Calculated properties

We ran r2SCAN+rVV10 on C26H27NO4 (P1) and found that its electron density-of-states effective mass is 7.1 m_e, its conduction band effective density of states N$_{c}$ at 300 K is 4.8e+20 cm⁻³, its spacing of the two lowest CBs is 0.02 eV, its hole effective mass is 43 m_e, its hole density-of-states effective mass is 14 m_e and its effective DOS N$_{v}$ (T = 300 K) is 1.3e+21 cm⁻³.
When C13H14F3NO3 (P21) is calculated with r2SCAN+rVV10, the electron density-of-states effective mass is 8.5 m_e, the conduction band effective density of states N$_{c}$ at 300 K is 6.3e+20 cm⁻³, the spacing of the two lowest CBs is 0.06 eV, the hole effective mass is 7.9 m_e, the hole density-of-states effective mass is 6.2 m_e and the effective DOS N$_{v}$ (T = 300 K) is 3.9e+20 cm⁻³.
When Li$_{4}$CrNbTe$_{2}$O$_{12}$ (No. 1) is calculated with DFT-r2SCAN, the electron density-of-states effective mass is 0.84 m_e, the conduction band effective density of states N$_{c}$ at 300 K is 1.9e+19 cm⁻³, the energy of the next same-spin conduction band above the lowest conduction band is 0.43 eV, the energy of the opposite-spin conduction band minimum above the CBM is 0.02 eV, the hole effective mass is 4.5 m_e and the hole density-of-states effective mass is 2.8 m_e.
When Na$_{5}$CrBr$_{8}$ (No. 65) is calculated with r2SCAN+U+rVV10, the electron density-of-states effective mass is 5.6 m_e, the conduction band effective density of states N$_{c}$ at 300 K is 3.3e+20 cm⁻³, the energy of the next same-spin conduction band above the lowest conduction band is 0.00 eV, the energy of the opposite-spin conduction band minimum above the CBM is 1.60 eV, the hole effective mass is 5.2 m_e and the hole density-of-states effective mass is 6.9 m_e.
We ran r2SCAN+rVV10 on ordered Rb$_{0.5}$Na$_{0.5}$GeAs (No. 156) and found that its electron density-of-states effective mass is 1.0 m_e, its conduction band effective density of states N$_{c}$ at 300 K is 2.6e+19 cm⁻³, its spacing of the two lowest CBs is 0.57 eV, its hole effective mass is 0.32 m_e, its hole density-of-states effective mass is 1.1 m_e and its effective DOS N$_{v}$ (T = 300 K) is 3e+19 cm⁻³.
We ran r2SCAN+U on Mn$_{2}$VO$_{3}$(PO$_{4}$) (No. 8) and found that its electron density-of-states effective mass is 3.2 m_e, its conduction band effective density of states N$_{c}$ at 300 K is 1.4e+20 cm⁻³, its energy of the next same-spin conduction band above the lowest conduction band is 0.28 eV, its energy of the opposite-spin conduction band minimum above the CBM is 0.48 eV, its hole effective mass is 2.4 m_e and its hole density-of-states effective mass is 3.1 m_e.
When KTlAgCl6 (C2) is calculated with r2SCAN+rVV10, the electron density-of-states effective mass is 7.8 m_e, the conduction band effective density of states N$_{c}$ at 300 K is 5.4e+20 cm⁻³, the energy of the next same-spin conduction band above the lowest conduction band is 1.25 eV, the hole effective mass is 12 m_e, the hole density-of-states effective mass is 10 m_e and the effective DOS N$_{v}$ (T = 300 K) is 8.4e+20 cm⁻³.
When MgHgCd2Se4 (I-42m) is calculated with r2SCAN+rVV10, the electron density-of-states effective mass is 0.12 m_e, the conduction band effective density of states N$_{c}$ at 300 K is 1e+18 cm⁻³, the spacing of the two lowest CBs is 2.31 eV, the hole effective mass is 0.86 m_e, the hole density-of-states effective mass is 1.9 m_e and the effective DOS N$_{v}$ (T = 300 K) is 6.5e+19 cm⁻³.
When Cs$_{3}$TmBi$_{2}$Se$_{6}$ (No. 12) is calculated with r2SCAN+rVV10, the electron density-of-states effective mass is 0.69 m_e, the conduction band effective density of states N$_{c}$ at 300 K is 1.4e+19 cm⁻³, the spacing of the two lowest CBs is 0.92 eV, the hole effective mass is 0.91 m_e, the hole density-of-states effective mass is 3.2 m_e and the effective DOS N$_{v}$ (T = 300 K) is 1.4e+20 cm⁻³.
When CsNaHgTe$_{2}$ (No. 119) is calculated with r2SCAN+rVV10, the electron density-of-states effective mass is 0.15 m_e, the conduction band effective density of states N$_{c}$ at 300 K is 1.4e+18 cm⁻³, the spacing of the two lowest CBs is 2.17 eV, the hole effective mass is 0.46 m_e, the hole density-of-states effective mass is 0.85 m_e and the effective DOS N$_{v}$ (T = 300 K) is 1.9e+19 cm⁻³.
We ran DFT-r2SCAN on La$_{3}$IO$_{8}$ (No. 63) and found that its electron density-of-states effective mass is 1.0 m_e, its conduction band effective density of states N$_{c}$ at 300 K is 2.7e+19 cm⁻³, its spacing of the two lowest CBs is 0.29 eV, its hole effective mass is 2.6 m_e, its hole density-of-states effective mass is 3.0 m_e and its effective DOS N$_{v}$ (T = 300 K) is 1.3e+20 cm⁻³.
When Ni$_{3}$(PO$_{4}$)$_{2}$ (No. 2) is calculated with r2SCAN+U, the electron density-of-states effective mass is 21 m_e, the conduction band effective density of states N$_{c}$ at 300 K is 2.5e+21 cm⁻³, the energy of the next same-spin conduction band above the lowest conduction band is 0.77 eV, the hole effective mass is 4.2 m_e, the hole density-of-states effective mass is 4.9 m_e and the effective DOS N$_{v}$ (T = 300 K) is 2.7e+20 cm⁻³.